{"compound": "Ni2PtZn", "space_group": "I-4m2, No. 119", "method": "r2SCAN", "plasma energy ħω_p [eV]": 5.46, "rms electron group velocity at E_F [×10⁵ m/s]": 4.67, "resistivity–mean free path product (ρλ) [×10⁻¹⁶ Ω m²]": 10.7, "lowest Drude plasma frequency [eV]": 5.21, "highest plasma frequency ω_p in any direction [eV]": 5.95, "resistivity scaling figure of merit ρλ for the best axis [×10⁻¹⁶ Ω m²]": 10.7}
{"compound": "Ca5Mg6", "space_group": "C2/m, No. 12", "method": "r2SCAN", "plasma energy ħω_p [eV]": 3.81, "rms electron group velocity at E_F [×10⁵ m/s]": 5.17, "resistivity–mean free path product (ρλ) [×10⁻¹⁶ Ω m²]": 19.4, "lowest Drude plasma frequency [eV]": 3.63, "highest plasma frequency ω_p in any direction [eV]": 3.98, "resistivity scaling figure of merit ρλ for the best axis [×10⁻¹⁶ Ω m²]": 17.4}
{"compound": "V5W4Zn", "space_group": "P4/mmm, No. 123", "method": "r2SCAN", "plasma energy ħω_p [eV]": 4.32, "rms electron group velocity at E_F [×10⁵ m/s]": 3.78, "resistivity–mean free path product (ρλ) [×10⁻¹⁶ Ω m²]": 11.1, "lowest Drude plasma frequency [eV]": 2.10, "highest plasma frequency ω_p in any direction [eV]": 5.07, "resistivity scaling figure of merit ρλ for the best axis [×10⁻¹⁶ Ω m²]": 8.19}
{"compound": "Pt2Sc2Zn15", "space_group": "R-3m, No. 166", "method": "r2SCAN", "plasma energy ħω_p [eV]": 4.25, "rms electron group velocity at E_F [×10⁵ m/s]": 5.31, "resistivity–mean free path product (ρλ) [×10⁻¹⁶ Ω m²]": 15.6, "lowest Drude plasma frequency [eV]": 3.89, "highest plasma frequency ω_p in any direction [eV]": 4.89, "resistivity scaling figure of merit ρλ for the best axis [×10⁻¹⁶ Ω m²]": 12.0}
{"compound": "ZrNi6Al", "space_group": "P4/mmm", "method": "r2SCAN", "plasma energy ħω_p [eV]": 2.83, "rms electron group velocity at E_F [×10⁵ m/s]": 2.60, "resistivity–mean free path product (ρλ) [×10⁻¹⁶ Ω m²]": 21.7, "lowest Drude plasma frequency [eV]": 2.53, "highest plasma frequency ω_p in any direction [eV]": 2.96, "resistivity scaling figure of merit ρλ for the best axis [×10⁻¹⁶ Ω m²]": 21.2}
{"compound": "GeIr2SiSr", "space_group": "I4mm, No. 107", "method": "r2SCAN", "plasma energy ħω_p [eV]": 4.07, "rms electron group velocity at E_F [×10⁵ m/s]": 7.03, "resistivity–mean free path product (ρλ) [×10⁻¹⁶ Ω m²]": 21.5, "lowest Drude plasma frequency [eV]": 3.57, "highest plasma frequency ω_p in any direction [eV]": 4.91, "resistivity scaling figure of merit ρλ for the best axis [×10⁻¹⁶ Ω m²]": 16.4}
{"compound": "Al5Fe2Ta", "space_group": "I4/mmm, No. 139", "method": "r2SCAN", "plasma energy ħω_p [eV]": 1.95, "rms electron group velocity at E_F [×10⁵ m/s]": 2.44, "resistivity–mean free path product (ρλ) [×10⁻¹⁶ Ω m²]": 35.8, "lowest Drude plasma frequency [eV]": 1.82, "highest plasma frequency ω_p in any direction [eV]": 2.01, "resistivity scaling figure of merit ρλ for the best axis [×10⁻¹⁶ Ω m²]": 33.5}
{"compound": "Al2PtZr2", "space_group": "P4/mbm, No. 127", "method": "r2SCAN", "plasma energy ħω_p [eV]": 1.99, "rms electron group velocity at E_F [×10⁵ m/s]": 2.83, "resistivity–mean free path product (ρλ) [×10⁻¹⁶ Ω m²]": 39.7, "lowest Drude plasma frequency [eV]": 1.77, "highest plasma frequency ω_p in any direction [eV]": 2.36, "resistivity scaling figure of merit ρλ for the best axis [×10⁻¹⁶ Ω m²]": 31.7}
{"compound": "AlMn2Ta", "space_group": "P4/mmm, No. 123", "method": "r2SCAN", "plasma energy ħω_p [eV]": 4.06, "rms electron group velocity at E_F [×10⁵ m/s]": 4.57, "resistivity–mean free path product (ρλ) [×10⁻¹⁶ Ω m²]": 14.4, "lowest Drude plasma frequency [eV]": 3.70, "highest plasma frequency ω_p in any direction [eV]": 4.70, "resistivity scaling figure of merit ρλ for the best axis [×10⁻¹⁶ Ω m²]": 11.1}
{"compound": "Co2LaSbSn", "space_group": "P4/nmm, No. 129", "method": "r2SCAN", "plasma energy ħω_p [eV]": 3.20, "rms electron group velocity at E_F [×10⁵ m/s]": 3.29, "resistivity–mean free path product (ρλ) [×10⁻¹⁶ Ω m²]": 16.6, "lowest Drude plasma frequency [eV]": 1.81, "highest plasma frequency ω_p in any direction [eV]": 3.71, "resistivity scaling figure of merit ρλ for the best axis [×10⁻¹⁶ Ω m²]": 12.7}
{"compound": "Ag6AuZn2", "space_group": "C2/m, No. 12", "method": "r2SCAN", "plasma energy ħω_p [eV]": 7.52, "rms electron group velocity at E_F [×10⁵ m/s]": 11.8, "resistivity–mean free path product (ρλ) [×10⁻¹⁶ Ω m²]": 10.7, "lowest Drude plasma frequency [eV]": 7.00, "highest plasma frequency ω_p in any direction [eV]": 8.00, "resistivity scaling figure of merit ρλ for the best axis [×10⁻¹⁶ Ω m²]": 9.03}
{"compound": "Ga2LaZn2", "space_group": "P4/nmm, No. 129", "method": "r2SCAN", "plasma energy ħω_p [eV]": 4.99, "rms electron group velocity at E_F [×10⁵ m/s]": 8.00, "resistivity–mean free path product (ρλ) [×10⁻¹⁶ Ω m²]": 16.5, "lowest Drude plasma frequency [eV]": 4.22, "highest plasma frequency ω_p in any direction [eV]": 5.33, "resistivity scaling figure of merit ρλ for the best axis [×10⁻¹⁶ Ω m²]": 14.9}
{"compound": "Mn3Ta", "space_group": "R-3m, No. 166", "method": "r2SCAN", "plasma energy ħω_p [eV]": 1.31, "rms electron group velocity at E_F [×10⁵ m/s]": 0.97, "resistivity–mean free path product (ρλ) [×10⁻¹⁶ Ω m²]": 31.0, "lowest Drude plasma frequency [eV]": 1.21, "highest plasma frequency ω_p in any direction [eV]": 1.36, "resistivity scaling figure of merit ρλ for the best axis [×10⁻¹⁶ Ω m²]": 29.7}
{"compound": "GaGe2LaPd", "space_group": "I-4m2, No. 119", "method": "r2SCAN", "plasma energy ħω_p [eV]": 3.12, "rms electron group velocity at E_F [×10⁵ m/s]": 5.63, "resistivity–mean free path product (ρλ) [×10⁻¹⁶ Ω m²]": 30.1, "lowest Drude plasma frequency [eV]": 3.01, "highest plasma frequency ω_p in any direction [eV]": 3.17, "resistivity scaling figure of merit ρλ for the best axis [×10⁻¹⁶ Ω m²]": 29.2}
{"compound": "Ge2Mn2Pr", "space_group": "I4/mmm, No. 139", "method": "r2SCAN", "plasma energy ħω_p [eV]": 1.67, "rms electron group velocity at E_F [×10⁵ m/s]": 1.98, "resistivity–mean free path product (ρλ) [×10⁻¹⁶ Ω m²]": 40.4, "lowest Drude plasma frequency [eV]": 1.57, "highest plasma frequency ω_p in any direction [eV]": 1.84, "resistivity scaling figure of merit ρλ for the best axis [×10⁻¹⁶ Ω m²]": 37.6}
{"compound": "Bi9Sb", "space_group": "Cm, No. 8", "method": "r2SCAN+rVV10", "plasma energy ħω_p [eV]": 1.81, "rms electron group velocity at E_F [×10⁵ m/s]": 7.56, "resistivity–mean free path product (ρλ) [×10⁻¹⁶ Ω m²]": 119, "lowest Drude plasma frequency [eV]": 1.74, "highest plasma frequency ω_p in any direction [eV]": 1.87, "resistivity scaling figure of merit ρλ for the best axis [×10⁻¹⁶ Ω m²]": 113}
{"compound": "Mg6Ni2Ag", "space_group": "Immm", "method": "r2SCAN", "plasma energy ħω_p [eV]": 4.58, "rms electron group velocity at E_F [×10⁵ m/s]": 6.05, "resistivity–mean free path product (ρλ) [×10⁻¹⁶ Ω m²]": 15.2, "lowest Drude plasma frequency [eV]": 4.22, "highest plasma frequency ω_p in any direction [eV]": 5.05, "resistivity scaling figure of merit ρλ for the best axis [×10⁻¹⁶ Ω m²]": 13.3}
{"compound": "Fe8TiW3", "space_group": "P3m1, No. 156", "method": "r2SCAN", "plasma energy ħω_p [eV]": 2.18, "rms electron group velocity at E_F [×10⁵ m/s]": 1.61, "resistivity–mean free path product (ρλ) [×10⁻¹⁶ Ω m²]": 20.2, "lowest Drude plasma frequency [eV]": 1.90, "highest plasma frequency ω_p in any direction [eV]": 2.31, "resistivity scaling figure of merit ρλ for the best axis [×10⁻¹⁶ Ω m²]": 18.5}
{"compound": "GdNi4As2", "space_group": "P42/mnm", "method": "r2SCAN", "plasma energy ħω_p [eV]": 2.75, "rms electron group velocity at E_F [×10⁵ m/s]": 2.46, "resistivity–mean free path product (ρλ) [×10⁻¹⁶ Ω m²]": 17.7, "lowest Drude plasma frequency [eV]": 2.37, "highest plasma frequency ω_p in any direction [eV]": 3.40, "resistivity scaling figure of merit ρλ for the best axis [×10⁻¹⁶ Ω m²]": 13.0}
{"compound": "Al18Co5Ni3", "space_group": "Cm, No. 8", "method": "r2SCAN", "plasma energy ħω_p [eV]": 3.38, "rms electron group velocity at E_F [×10⁵ m/s]": 5.65, "resistivity–mean free path product (ρλ) [×10⁻¹⁶ Ω m²]": 25.4, "lowest Drude plasma frequency [eV]": 2.33, "highest plasma frequency ω_p in any direction [eV]": 4.29, "resistivity scaling figure of merit ρλ for the best axis [×10⁻¹⁶ Ω m²]": 16.0}
{"compound": "AlCu6", "space_group": "R-3, No. 148", "method": "r2SCAN", "plasma energy ħω_p [eV]": 7.92, "rms electron group velocity at E_F [×10⁵ m/s]": 9.59, "resistivity–mean free path product (ρλ) [×10⁻¹⁶ Ω m²]": 7.84, "lowest Drude plasma frequency [eV]": 7.69, "highest plasma frequency ω_p in any direction [eV]": 8.03, "resistivity scaling figure of merit ρλ for the best axis [×10⁻¹⁶ Ω m²]": 7.63}
{"compound": "Ba3MgAg2", "space_group": "P4/mmm", "method": "r2SCAN", "plasma energy ħω_p [eV]": 3.63, "rms electron group velocity at E_F [×10⁵ m/s]": 4.54, "resistivity–mean free path product (ρλ) [×10⁻¹⁶ Ω m²]": 18.4, "lowest Drude plasma frequency [eV]": 3.56, "highest plasma frequency ω_p in any direction [eV]": 3.77, "resistivity scaling figure of merit ρλ for the best axis [×10⁻¹⁶ Ω m²]": 17.9}
{"compound": "Ge4Ir3La2Pd", "space_group": "P-4m2, No. 115", "method": "r2SCAN", "plasma energy ħω_p [eV]": 3.81, "rms electron group velocity at E_F [×10⁵ m/s]": 4.09, "resistivity–mean free path product (ρλ) [×10⁻¹⁶ Ω m²]": 14.8, "lowest Drude plasma frequency [eV]": 1.80, "highest plasma frequency ω_p in any direction [eV]": 4.50, "resistivity scaling figure of merit ρλ for the best axis [×10⁻¹⁶ Ω m²]": 10.9}
{"compound": "CaPtZn", "space_group": "P-62m, No. 189", "method": "r2SCAN", "plasma energy ħω_p [eV]": 4.44, "rms electron group velocity at E_F [×10⁵ m/s]": 7.41, "resistivity–mean free path product (ρλ) [×10⁻¹⁶ Ω m²]": 19.2, "lowest Drude plasma frequency [eV]": 4.33, "highest plasma frequency ω_p in any direction [eV]": 4.50, "resistivity scaling figure of merit ρλ for the best axis [×10⁻¹⁶ Ω m²]": 18.7}